Calculated properties

PBEsol gives Na2BiInS4 (P2/m, No. 10) a mh* (harmonic average over directions) of 0.818 m_0, a modulus of rigidity (Hill average) of 27.63 GPa, a VRH Young's modulus of 69.18 GPa, a Poisson's ratio (Voigt–Reuss–Hill average) of 0.252 and a speed of sound (longitudinal, polycrystalline) of 4.227 km/s.

WC gives In2AuSb (Amm2) a N(E) within ~0.2 eV of EF of 0.367 states/eV per atom and an average Fermi velocity of 8.373 10⁵ m/s.